Calculated properties

| Crystal | Space group | System | Theory | Remark | Peak thermoelectric power factor per relaxation time at room temperature [×10¹⁰ W/(m K² s)] | Peak thermoelectric power factor per relaxation time at 600 K [×10¹⁰ W/(m K² s)] | Peak thermoelectric power factor per relaxation time at 900 K [×10¹⁰ W/(m K² s)] |
|---|---|---|---|---|---|---|---|
| Ag2BeS4Sn | I-42m, #121 | electron carriers | r2SCAN with spin–orbit coupling | The undoped crystal's own electrons and holes change the coefficient by 10 μV/K or more up to 10¹⁸ per cm³ at 900 K, and the second set's often at heavier doping and lower temperature too. Those values hang on the gap, and on giving electrons and holes the same relaxation time. r2SCAN usually makes a gap too narrow. HSE06 gives these bands a gap of 1.45 eV | 4.9 | 15 | 28 |